Crystal & Space group & Theory & Result \\
\hline
WSb$_2$Se$_5$ & #194 & r²SCAN+rVV10 & volume of the conventional unit cell 389.0 Å³; number of formula units Z 2 \\
ThNi$_4$Be$_5$Si$_4$ & #140 & r2SCAN & volume of the conventional unit cell 642.3 Å³; number of formula units Z 4; volume per atom 11.47 Å³ \\
C54 titanium disilicide & - & PBEsol & volume of the conventional unit cell (Z = 8) 332.1 Å³; volume per atom 13.84 Å³ \\
CaMg5As4 & P-3m1 & HSE06 & volume of the conventional unit cell 222.7 Å³; number of atoms in the cell 10 \\
AgZnP & #216 & HSE06 & volume of the conventional unit cell 214.9 Å³; number of atoms in the cell 12; volume per atom 17.91 Å³ \\
Ti3V2C5 & C2/m & PBEsol & volume of the conventional unit cell (20 atoms) 187.7 Å³ \\
CaAg(SeO$_3$)$_2$ & #15 & r2SCAN & volume of the conventional unit cell (40 atoms) 608.0 Å³ \\
α-zirconium monosilicide & #62 & r2SCAN & volume of the conventional unit cell 141.1 Å³; number of formula units Z 4; volume per atom 17.64 Å³ \\
LiTiB$_4$ & #191 & r2SCAN & volume of the conventional unit cell (Z = 1) 53.34 Å³; volume per atom 8.890 Å³ \\
copper monoxide (CuO) & #2 & r²SCAN+U+rVV10 & volume of the conventional unit cell 358.6 Å³; number of formula units Z 18 \\
FeI2 & C2/m & r²SCAN+U+rVV10 & volume of the conventional unit cell (6 atoms) 194.0 Å³ \\
K$_2$Pb$_2$Te$_3$ & #199 & r²SCAN+rVV10 & volume of the conventional unit cell 990.1 Å³; number of atoms in the cell 28 \\